Crystal & Space group & Case & Method & Remark & Result \\
\hline
Ca2MgAu3Zn4 & P-4m2, No. 115 & - & r2SCAN meta-GGA & - & resistivity–mean free path product along the worst axis 20.5 ×10⁻¹⁶ Ω m² \\
Ba2FeInO6 & Fm-3m, No. 225 & - & r²SCAN+U & - & highest NQR transition frequency for O 2.53 MHz \\
C10H16BrN2O2S4Sb & P-1, No. 2 & - & r²SCAN+rVV10 & - & mean N Bader volume 10.6 Å3; mean H Bader volume 6.3 Å3; mean Sb Bader volume 25.5 Å3; mean C Bader volume 7.8 Å3; mean O Bader volume 14.0 Å3; mean S Bader volume 28.7 Å3 \\
Y0.75La0.25B4 & P4/mbm, No. 127 & configurationally random alloy & r2SCAN meta-GGA & - & mixing energy 6.8 meV/atom; regular solution parameter Ω 0.181 eV per shared site; mass density 4.61 g/cm3; deviation from Vegard's law, (V − V_Vegard)/V_Vegard 0.2 % \\
CaTcO4 & I4_1/a, No. 88 & - & r2SCAN meta-GGA & - & antiferromagnetic ordering temperature 31 K; MFA critical temperature T_c 49 K; T_CW -46 K; bandwidth of the spin-wave dispersion 29 meV; highest magnon speed 11 km/s; spin-wave velocity along the slowest direction 6.6 km/s \\
Rb2AgInAs2 & Ibam, No. 72 & - & r²SCAN+rVV10 shifted to the HSE06 gap & - & refractive index along the a axis at 589 nm 3.86; refractive index for 589 nm light polarised parallel to the b-axis 3.19; refractive index along the c axis at 589 nm 3.72 \\
Hg2CdZnS4 & I-42m & - & r²SCAN's bands fitted to HSE06's (with spin-orbit coupling) & - & energy gap E_g of the band structure used, at the HSE06+SOC level 1.42 eV \\
Sr2IrBiO6 & P-1, No. 2 & - & r2SCAN meta-GGA & not the ground state; doubtful & magnetization M 0.2 μB per atom \\
HfRuGa5 & P4/mmm, No. 123 & 99Ru Mössbauer spectroscopy & r2SCAN meta-GGA & - & Ru isomer shift relative to Ru metal -0.41 mm/s; nuclear quadrupole coupling constant of ruthenium 0.11 mm/s; Ru-site V_zz 1.45 ×10²¹ V/m²; (V_xx − V_yy)/V_zz at the Ru site 0.00 \\
SmCoGa5 (100) & P4/mmm, No. 123 & outermost layer half a plane of Ga, subsurface SmCoGa2 & r2SCAN meta-GGA & - & electron work function 4.2 eV \\
In2Ga2PSb3 & P3m1 & on the lattice of In2Ga2AsSb3 & HSE06 hybrid DFT & - & computed electronic band gap 0.0 eV \\
BaBiSe2F & P4/nmm, No. 129 & - & r²SCAN + SOC & The undoped crystal's own electrons and holes change the coefficient by 10 μV/K or more up to 10¹⁹ per cm³ at 600 K and up to 10²⁰ at 900 K, and the second set's often at heavier doping and lower temperature too. Those values, of which some even have their sign reversed, hang on the gap, and on giving electrons and holes the same relaxation time. r2SCAN usually makes a gap too narrow. HSE06 gives these bands a gap of 0.54 eV & intrinsic Seebeck coefficient along the a axis at 300 K -420 μV K⁻¹; intrinsic Seebeck coefficient along the a axis at 600 K -298 μV K⁻¹; intrinsic Seebeck coefficient along the a axis at 900 K -235 μV K⁻¹; thermoelectric power of the undoped crystal parallel to the c axis at 300 K 655 μV K⁻¹; thermoelectric power of the undoped crystal parallel to the c axis at 600 K 556 μV K⁻¹; thermoelectric power of the undoped crystal parallel to the c axis at 900 K 456 μV K⁻¹ \\
melt-quenched amorphous As17S9Sb50Se24 & - & - & r²SCAN+rVV10 & a learned potential made the glass & ρ 5.39 g/cm3 \\
SrCu6P2 & P4/mmm, No. 123 & - & r2SCAN meta-GGA & - & computed electronic band gap 0.0 eV \\
KSmIn2Br6 & R3, No. 146 & - & r²SCAN+rVV10 & - & first-neighbor distance r(Sm–Br) 2.83 Å; first-neighbor distance r(K–Br) 3.15 Å; first-neighbor distance r(In–Br) 3.21 Å \\
melt-quenched amorphous Ge25S36Si39 & - & - & r²SCAN+rVV10 & a learned potential made the glass; its conductivities tend to be high & minimum thermal conductivity at 300 K (Cahill-Pohl model) 0.68 W m⁻¹ K⁻¹; high-T Cahill-Watson-Pohl minimum thermal conductivity 0.74 W m⁻¹ K⁻¹; longitudinal acoustic (LA) sound velocity v_LA 4.87 km/s; shear wave speed 2.85 km/s \\
ordered LiIn0.5Al0.5Se2 & I-4, No. 82 & - & r2SCAN meta-GGA & - & average electronic part of the relative permittivity 4.976; directionally averaged long-wavelength refractive index 2.231; birefringence (n_e − n_o) 0.064 \\
Li2Ag3PuO6 & C2/m & at 300 K & r2SCAN meta-GGA & - & κ_lat (a axis) 2.8 W m⁻¹ K⁻¹; b-axis lattice thermal conductivity 2.6 W m⁻¹ K⁻¹; lattice thermal conductivity along [001] 11 W m⁻¹ K⁻¹ \\
melt-quenched amorphous Si–N–H (41 at.% Si, 30 at.% N and 29 at.% H, 2.366 g/cm3) & - & - & r2SCAN meta-GGA & a learned potential made the glass & ε_s 8.358 \\
Gd2Ti1.25Sn0.75O7 & Fd-3m & random alloy & r2SCAN meta-GGA & - & mean magnitude of m_s(Gd) inside atomic spheres 6.83 Bohr magnetons \\
beryllium aluminum oxide (BeAl2O4) & R-3, No. 148 & (11-20) slab & r2SCAN meta-GGA & - & surface energy 1.7 J/m^2 \\
HfMoAl & Imma, No. 74 & - & r2SCAN meta-GGA & - & real part of the dielectric function at 633 nm -3.6; ε″(633 nm) 24 \\
Mn2FeSi & F-43m, No. 216 & - & r2SCAN meta-GGA & - & Fe local moment 1.11 Bohr magnetons \\
La8Ge3Te4S & R-3m, No. 166 & - & r²SCAN+rVV10 & - & electronic density of states at the Fermi level N(E_F) 0.32 per eV per atom \\
yttrium oxyselenide (Y2O2Se) & I4/mmm, No. 139 & - & r2SCAN meta-GGA & - & splitting of the top two valence bands 0.65 eV \\
CaZn2WN4 & Pmn2_1, No. 31 & - & r2SCAN meta-GGA & - & total (electronic + ionic) dielectric constant 12 \\
Zr3RhGa3 & Cmcm, No. 63 & - & r2SCAN meta-GGA & - & Ga 4p orbital occupancy per atom 2.4; occupied Ga 4p band center relative to the Fermi level -2.75 eV \\
Be contact on α-Ga2O3(0001) & - & - & r²SCAN with HSE06 band edges & this method failed its lab check & n-SBH -0.19 eV; p-SBH 4.81 eV \\
KYTe2 & R-3m & - & r²SCAN + SOC & - & intrinsic Seebeck coefficient along the a axis at 900 K 23 μV K⁻¹; thermoelectric power of the undoped crystal parallel to the c axis at 900 K -554 μV K⁻¹ \\
zinc-blende tin carbide & - & - & rSCAN & doubtful: it includes the strain energy of another functional's geometry & mixing enthalpy (reference states: C and Sn, both in space group Fd-3m) 698.3 meV/atom \\
B5N4Sb & I-4m2, No. 119 & - & DFT (PBEsol) & - & mean atomic volume 8 Å^3/atom \\
melt-quenched amorphous P9Sb40Se51 & - & - & r²SCAN+rVV10 & a learned potential made the glass & constant-volume specific heat (harmonic approximation, 100 K) 0.201 J/(g K); constant-volume specific heat (harmonic approximation, 150 K) 0.233 J/(g K); constant-volume specific heat (harmonic approximation, 200 K) 0.247 J/(g K); constant-volume specific heat (harmonic approximation, 250 K) 0.255 J/(g K); constant-volume specific heat (harmonic approximation, 300 K) 0.260 J/(g K); constant-volume specific heat (harmonic approximation, 400 K) 0.265 J/(g K) \\